Computed values

Calculations on ScTi₂ZnN (P4/mmm, No. 123) with r2SCAN meta-GGA yield an EFG tensor eigenvalue Vzz for Sc of -5.69 ×10²¹ V/m², a η of the EFG at Sc of 0.00, an absolute value of the nuclear quadrupole coupling constant of scandium of 30.3 MHz, a maximum scandium nuclear quadrupole resonance (NQR) frequency of 6.49 MHz, an EFG tensor eigenvalue Vzz for Ti of -9.66 ×10²¹ V/m² and a η of the EFG at Ti of 0.28.

With r2SCAN meta-GGA, we obtain for Y₃Cu₂Ge₄ (C2/m, No. 12) an EFG tensor eigenvalue Vzz for Cu of 2.94 ×10²¹ V/m², a η of the EFG at Cu of 0.51, an absolute value of the nuclear quadrupole coupling constant of copper of 15.6 MHz and a maximum copper nuclear quadrupole resonance (NQR) frequency of 8.15 MHz.

With r2SCAN+rVV10, we obtain for Ba₂LaGaSe₅ (Cmc2₁, No. 36) an EFG tensor eigenvalue Vzz for La of 1.68 ×10²¹ V/m², a η of the EFG at La of 0.49, an absolute value of the nuclear quadrupole coupling constant of lanthanum of 8.37 MHz, a maximum lanthanum nuclear quadrupole resonance (NQR) frequency of 1.75 MHz, an EFG tensor eigenvalue Vzz for Ga of -5.30 ×10²¹ V/m² and a η of the EFG at Ga of 0.10.

With r2SCAN meta-GGA, we obtain for Mg₂Ir₆B (Fm3̄m, No. 225) an EFG tensor eigenvalue Vzz for Mg of 0.00 ×10²¹ V/m² and an EFG tensor eigenvalue Vzz for B of 0.00 ×10²¹ V/m².

With r2SCAN+rVV10, we obtain for AcPaHfS6 (P-31c) an EFG tensor eigenvalue Vzz for Ac of 0.99 ×10²¹ V/m², a η of the EFG at Ac of 0.00, an EFG tensor eigenvalue Vzz for Pa of 0.91 ×10²¹ V/m², a η of the EFG at Pa of 0.00, an EFG tensor eigenvalue Vzz for Hf of -4.61 ×10²¹ V/m² and a η of the EFG at Hf of 0.00.

With r2SCAN meta-GGA, we obtain for Ni₂PdZn₃ (P4/mmm, No. 123) an EFG tensor eigenvalue Vzz for Ni of -0.03 ×10²¹ V/m², an EFG tensor eigenvalue Vzz for Pd of 6.60 ×10²¹ V/m², a η of the EFG at Pd of 0.00, an absolute value of the nuclear quadrupole coupling constant of palladium of 105 MHz and a maximum palladium nuclear quadrupole resonance (NQR) frequency of 31.6 MHz.

Calculations on Hf₆CuIn₂ (P6̄2m, No. 189) with r2SCAN meta-GGA yield an EFG tensor eigenvalue Vzz for Cu of 5.06 ×10²¹ V/m², a η of the EFG at Cu of 0.00, an absolute value of the nuclear quadrupole coupling constant of copper of 26.9 MHz, a maximum copper nuclear quadrupole resonance (NQR) frequency of 13.4 MHz, an EFG tensor eigenvalue Vzz for In of 17.2 ×10²¹ V/m² and a η of the EFG at In of 0.00.

With r2SCAN meta-GGA, we obtain for Sr₂Ir₂Al₃ (C2/m, No. 12) an EFG tensor eigenvalue Vzz for Sr of -10.9 ×10²¹ V/m², a η of the EFG at Sr of 0.41, an absolute value of the nuclear quadrupole coupling constant of strontium of 80.4 MHz and a maximum strontium nuclear quadrupole resonance (NQR) frequency of 13.2 MHz.

Calculations on CaYRh₂Zn (Imm2, No. 44) with r2SCAN meta-GGA yield an EFG tensor eigenvalue Vzz for Ca of -2.53 ×10²¹ V/m², a η of the EFG at Ca of 0.67, an absolute value of the nuclear quadrupole coupling constant of calcium of 2.49 MHz, a maximum calcium nuclear quadrupole resonance (NQR) frequency of 0.509 MHz, an EFG tensor eigenvalue Vzz for Y of -6.29 ×10²¹ V/m² and a η of the EFG at Y of 0.75.

Calculations on Ca₂Pt₂Sn (Immm, No. 71) with r2SCAN meta-GGA yield an EFG tensor eigenvalue Vzz for Ca of -2.30 ×10²¹ V/m², a η of the EFG at Ca of 0.64, an absolute value of the nuclear quadrupole coupling constant of calcium of 2.27 MHz, a maximum calcium nuclear quadrupole resonance (NQR) frequency of 0.466 MHz, an EFG tensor eigenvalue Vzz for Sn of -7.97 ×10²¹ V/m² and a η of the EFG at Sn of 0.72.

With r2SCAN meta-GGA, we obtain for BaLa₁₄Y (Amm2, No. 38) an EFG tensor eigenvalue Vzz for Ba of -4.24 ×10²¹ V/m², a η of the EFG at Ba of 0.11, an absolute value of the nuclear quadrupole coupling constant of barium of 24.2 MHz, a maximum barium nuclear quadrupole resonance (NQR) frequency of 12.1 MHz, an EFG tensor eigenvalue Vzz for Y of -2.44 ×10²¹ V/m² and a η of the EFG at Y of 0.09.

With r2SCAN+rVV10, we obtain for In₃ThCl₇ (Cm, No. 8) an EFG tensor eigenvalue Vzz for Th of 5.81 ×10²¹ V/m², a η of the EFG at Th of 0.29, an absolute value of the nuclear quadrupole coupling constant of thorium of 437 MHz and a maximum thorium nuclear quadrupole resonance (NQR) frequency of 129 MHz.

Calculations on BaCuAl₆ (P4/mmm, No. 123) with r2SCAN meta-GGA yield an EFG tensor eigenvalue Vzz for Ba of 3.89 ×10²¹ V/m², a η of the EFG at Ba of 0.00, an absolute value of the nuclear quadrupole coupling constant of barium of 22.2 MHz, a maximum barium nuclear quadrupole resonance (NQR) frequency of 11.1 MHz, an EFG tensor eigenvalue Vzz for Cu of 0.43 ×10²¹ V/m² and a η of the EFG at Cu of 0.00.

With r2SCAN meta-GGA, we obtain for Zr₄As₃ (I4̄3d, No. 220) an EFG tensor eigenvalue Vzz for Zr of 1.97 ×10²¹ V/m², a η of the EFG at Zr of 0.00, an absolute value of the nuclear quadrupole coupling constant of zirconium of 8.40 MHz, a maximum zirconium nuclear quadrupole resonance (NQR) frequency of 2.52 MHz, an EFG tensor eigenvalue Vzz for As of 8.10 ×10²¹ V/m² and a η of the EFG at As of 0.00.

With r2SCAN+rVV10, we obtain for C15H15N5O3Zn (P-1) an EFG tensor eigenvalue Vzz for Zn of -3.83 ×10²¹ V/m², a η of the EFG at Zn of 0.21, an absolute value of the nuclear quadrupole coupling constant of zinc of 11.3 MHz and a maximum zinc nuclear quadrupole resonance (NQR) frequency of 3.36 MHz.

Calculations on Ba5AlIr2O11 (Pnma) with r2SCAN meta-GGA yield an EFG tensor eigenvalue Vzz for Al of -2.25 ×10²¹ V/m², a η of the EFG at Al of 0.55, an absolute value of the nuclear quadrupole coupling constant of aluminum of 7.97 MHz and a maximum aluminum nuclear quadrupole resonance (NQR) frequency of 2.27 MHz.

Calculations on PbGdAuTe₃ (Cmcm, No. 63) with r2SCAN+rVV10 yield an EFG tensor eigenvalue Vzz for Pb of 9.14 ×10²¹ V/m², a η of the EFG at Pb of 0.61, an EFG tensor eigenvalue Vzz for Gd of -6.28 ×10²¹ V/m², a η of the EFG at Gd of 0.54, an absolute value of the nuclear quadrupole coupling constant of gadolinium of 193 MHz and a maximum gadolinium nuclear quadrupole resonance (NQR) frequency of 101 MHz.

With r2SCAN+U+rVV10, we obtain for MgMn₃I₈ (R3̄m, No. 166) an EFG tensor eigenvalue Vzz for Mg of 0.00 ×10²¹ V/m², an EFG tensor eigenvalue Vzz for Mn of -0.039 ×10²¹ V/m², an absolute value of the nuclear quadrupole coupling constant of manganese of 0.315 MHz and a maximum manganese nuclear quadrupole resonance (NQR) frequency of 0.093 MHz.

Calculations on CrMoO4F (P4/nmm) with r2SCAN+U yield an EFG tensor eigenvalue Vzz for Cr of 5.28 ×10²¹ V/m², a η of the EFG at Cr of 0.03, an absolute value of the nuclear quadrupole coupling constant of chromium of 19.2 MHz, a maximum chromium nuclear quadrupole resonance (NQR) frequency of 9.58 MHz, an EFG tensor eigenvalue Vzz for Mo of 9.07 ×10²¹ V/m² and a η of the EFG at Mo of 0.03.

With r2SCAN+rVV10, we obtain for Fr₂SiP₂ (Ibam, No. 72) an EFG tensor eigenvalue Vzz for Fr of -15.0 ×10²¹ V/m², a η of the EFG at Fr of 0.39, an EFG tensor eigenvalue Vzz for Si of -0.65 ×10²¹ V/m², a η of the EFG at Si of 0.41, an EFG tensor eigenvalue Vzz for P of 6.42 ×10²¹ V/m² and a η of the EFG at P of 0.81.

Calculations on Rh₂ZnIn (P4/mmm, No. 123) with r2SCAN meta-GGA yield an EFG tensor eigenvalue Vzz for Zn of 0.43 ×10²¹ V/m², a η of the EFG at Zn of 0.00, an absolute value of the nuclear quadrupole coupling constant of zinc of 1.27 MHz, a maximum zinc nuclear quadrupole resonance (NQR) frequency of 0.380 MHz, an EFG tensor eigenvalue Vzz for In of -0.59 ×10²¹ V/m² and a η of the EFG at In of 0.00.

With r2SCAN meta-GGA, we obtain for NbMoIrPt (Pmmm, No. 47) an EFG tensor eigenvalue Vzz for Nb of -1.06 ×10²¹ V/m², an absolute value of the nuclear quadrupole coupling constant of niobium of 8.22 MHz and a maximum niobium nuclear quadrupole resonance (NQR) frequency of 1.37 MHz.

Calculations on SrCuScTe₂S (Cmcm, No. 63) with r2SCAN meta-GGA yield an EFG tensor eigenvalue Vzz for Sr of 0.56 ×10²¹ V/m², a η of the EFG at Sr of 0.82, an absolute value of the nuclear quadrupole coupling constant of strontium of 4.10 MHz, a maximum strontium nuclear quadrupole resonance (NQR) frequency of 0.645 MHz, an EFG tensor eigenvalue Vzz for Cu of -1.52 ×10²¹ V/m² and a η of the EFG at Cu of 0.29.

Calculations on LaOI (P4/nmm, No. 129) with r2SCAN+rVV10 yield an EFG tensor eigenvalue Vzz for La of 11.2 ×10²¹ V/m², a η of the EFG at La of 0.00, an absolute value of the nuclear quadrupole coupling constant of lanthanum of 55.7 MHz, a maximum lanthanum nuclear quadrupole resonance (NQR) frequency of 11.9 MHz, an EFG tensor eigenvalue Vzz for O of 0.37 ×10²¹ V/m² and a η of the EFG at O of 0.00.